First-principles data

| formula | symmetry | case | method | result |
|---|---|---|---|---|
| LiAsO2 (lithium metaarsenite) | P21/m | - | HSE06+BSE | binding energy of the lowest direct exciton 0.860 eV; energy of the lowest bright exciton 3.267 eV; refractive index at 589 nm with excitons 2.126 |
| Mg4O5Zn | R-3m | - | HSE06+BSE | binding energy of the lowest direct exciton 0.654 eV; refractive index at 589 nm with excitons 1.862 |
| delafossite copper aluminum oxide | R-3m | +2% uniaxial deformation along [0001] | HSE06+BSE | binding energy of the lowest direct exciton 0.731 eV; energy of the lowest bright exciton 3.587 eV; refractive index at 589 nm with excitons 2.474 |
| Ba2SH2 | P-3m1 | - | HSE06+BSE | binding energy of the lowest direct exciton 0.552 eV; energy of the lowest bright exciton 2.872 eV; refractive index at 589 nm with excitons 2.307 |